Calculations on Mg2Na3NpSe6 (C2/m) with r²SCAN yield a unit-cell volume (24 atoms) of 569.0 Å³.
Calculations on Cl5KPb2 (P21/c) with r²SCAN+D3 (remark: it relaxed far from the starting structure) yield a unit-cell volume (32 atoms) of 866.9 Å³.
Calculations on TaMoNiB2 (Imm2) with r²SCAN yield a unit-cell volume of 105.9 Å³ and a number of atoms in the cell of 10.
With r²SCAN+rVV10, we obtain for Gd2H2BrCl3 (P3m1) a unit-cell volume of 165.2 Å³, a number of formula units Z of 1 and a volume per atom of 20.65 Å³.
Calculations on O3Sc2 (Pbca) with HSE06 yield a unit-cell volume of 457.2 Å³ and a number of formula units Z of 8.
With PBE, we obtain for Al6Fe6Tb (Immm) a unit-cell volume of 366.9 Å³ and a number of atoms in the cell of 26.
Calculations on AlMo4W (C2/m) with HSE12s yield a unit-cell volume of 183.2 Å³ and a number of atoms in the cell of 12.
With SevenNet-l3i5 (machine-learned potential), we obtain for CdGe2Te3 (P-3m1) a unit-cell volume (Z = 1) of 165.8 Å³.
With PBEsol, we obtain for CaPd2Si2 (I4/mmm) a unit-cell volume of 170.6 Å³ and a number of atoms in the cell of 10.
Calculations on AgRhS2 (P-31m) with r²SCAN yield a unit-cell volume of 223.7 Å³ and a number of formula units Z of 3.
Calculations on Ca3PbS4 (Pm-3m) with rev-vdW-DF2 yield a unit-cell volume (Z = 1) of 193.9 Å³.
Calculations on HfMo3Cr2N6 (P3m1) with MACE-MPA-0 (machine-learned potential) yield a unit-cell volume (12 atoms) of 118.5 Å³.
With r²SCAN, we obtain for Li10BaMg2 (Fmmm) a unit-cell volume (Z = 4) of 1318 Å³.
Calculations on Ge3SiV4Zr4 (I4mm) with r²SCAN yield a unit-cell volume of 401.1 Å³, a number of formula units Z of 2 and a volume per atom of 16.71 Å³.
With r²SCAN+rVV10, we obtain for cubic Ba2BiTaO6 (Fm-3m) a unit-cell volume (40 atoms) of 631.2 Å³ and a volume per atom of 15.78 Å³.
With r²SCAN, we obtain for BLi4N5 (P2/m) a unit-cell volume of 111.5 Å³, a number of atoms in the cell of 10 and a volume per atom of 11.15 Å³.